Q: What does PBE give for Sb8Te3 (R-3m)?
A: The unit cell volume (hexagonal axes, Z = 3) is 1076 Å³.

Task: estimate the PBE result for GaBAsSb (P3m1).
Answer: cell volume 81.74 Å³, number of atoms in the cell 4 and volume per atom 20.44 Å³

Q: What does r2SCAN give for Ge2MoN4 (P2_1/m)?
A: The unit-cell volume (Z = 2) is 160.2 Å³ and the volume per atom is 11.44 Å³.

Q: What does MS2 give for FeTe (iron telluride) (Fm-3m) (remark: not the ground state)?
A: The cell volume V is 158.1 Å³, the number of formula units Z is 4 and the volume per atom is 19.76 Å³.

Q: What does r2SCAN give for Zr6GaSn (Pm-3)?
A: The cell volume is 172.8 Å³ and the number of atoms in the cell is 8.

Task: estimate the MACE-MPA-0 (machine-learned potential) result for BAlSb2 (P-4m2).
Answer: cell volume V (Z = 1) 95.06 Å³

Q: What does MACE-MPA-0 (machine-learned potential) give for La2Ni4Sb2CN (C2/m)?
A: The cell volume V (Z = 2) is 333.8 Å³.

Q: What does HSE06 give for IrAuSe2 (R-3m)?
A: The cell volume (hexagonal axes, 12 atoms) is 267.0 Å³ and the volume per atom is 22.25 Å³.

Task: estimate the r2SCAN+D3(BJ)-ATM+SOC result for SrCaMgPSb (Cmc21).
Answer: cell volume V 563.9 Å³ and number of atoms in the cell 20

Task: estimate the PET-MAD-S 1.6+D3(BJ) (machine-learned potential) result for AlFrO2 (Fd-3m).
Answer: volume of the conventional unit cell 554.2 Å³, number of atoms in the cell 32 and volume per atom 17.32 Å³

Q: What does r2SCAN+U+rVV10 give for Sn2CrO6 (Pmn2_1)?
A: The conventional cell volume (Z = 2) is 200.7 Å³.

Q: What does r2SCAN give for MoO8P2 (P2_1/c)?
A: The conventional cell volume (44 atoms) is 639.3 Å³.

Q: What does rev-vdW-DF2 give for NbSi3C2Ge2 (P3m1)?
A: The unit cell volume is 233.6 Å³ and the number of formula units Z is 2.

Task: estimate the HSE06 result for NbTaSr2N2O4 (I4).
Answer: cell volume 265.0 Å³ and number of formula units Z 2

Task: estimate the r2SCAN result for NbInCa2O6 (P2_1/c).
Answer: unit cell volume (Z = 2) 249.6 Å³ and volume per atom 12.48 Å³

Task: estimate the r2SCAN result for Tb4Gd3CaN8 (R-3m).
Answer: unit-cell volume (hexagonal axes, Z = 3) 727.2 Å³

Task: estimate the r2SCAN result for PdTi4 (I4/mmm).
Answer: conventional cell volume (10 atoms) 165.3 Å³

Task: estimate the PBEsol result for Al7Cu2Co5 (P4/mmm).
Answer: cell volume 163.9 Å³ and number of atoms in the cell 14

Task: estimate the PBEsol result for Ti2PbCaO6 (P4mm).
Answer: cell volume (Z = 1) 120.3 Å³

Task: estimate the PBEsol result for In3GaP2Sb2 (Amm2).
Answer: unit cell volume 453.6 Å³ and number of formula units Z 2

Task: estimate the BLYP result for SmScO3 (Pnma).
Answer: volume of the conventional unit cell 266.2 Å³, number of formula units Z 4 and volume per atom 13.31 Å³

Q: What does PBE give for BiSb (R3m)?
A: The volume of the conventional unit cell (hexagonal axes, 6 atoms) is 206.5 Å³.

Task: estimate the rVV10 result for PH4Br (phosphonium bromide) (P4/nmm).
Answer: volume of the conventional unit cell (12 atoms) 155.4 Å³ and volume per atom 12.95 Å³

Q: What does r2SCAN+D3(BJ)-ATM give for VLiNa2S2Se2 (P2)?
A: The unit cell volume (Z = 1) is 278.9 Å³.

Task: estimate the r2SCAN+rVV10 result for ZnAgTe2 (I-42d).
Answer: unit cell volume (Z = 4) 466.9 Å³ and volume per atom 29.18 Å³

Q: What does PBEsol give for Cu3Ti (Pm-3m)?
A: The volume of the unit cell is 51.50 Å³ and the number of formula units Z is 1.

Q: What does r2SCAN give for Zn2Sn2AsBi3 (C2)?
A: The volume of the conventional unit cell is 513.1 Å³ and the number of formula units Z is 2.

Q: What does r2SCAN+rVV10 give for BaRh2F12 (P-1)?
A: The volume of the conventional unit cell is 200.1 Å³ and the number of atoms in the cell is 15.

Task: estimate the HSE06 result for CsHAs2MoO9 (P2_1/c).
Answer: volume of the unit cell (Z = 4) 975.8 Å³ and volume per atom 17.42 Å³

Task: estimate the r2SCAN result for Zr2BS MAX phase.
Answer: cell volume 132.3 Å³ and number of formula units Z 2

Q: What does PET-OMAD-S+D3(BJ) (machine-learned potential) give for Sr2GeO4 (P21/m)?
A: The conventional cell volume is 209.5 Å³ and the number of atoms in the cell is 14.

Task: estimate the HSE06 result for Ni5Cr (F-43m) (remark: not the ground state).
Answer: unit-cell volume 289.6 Å³ and number of formula units Z 4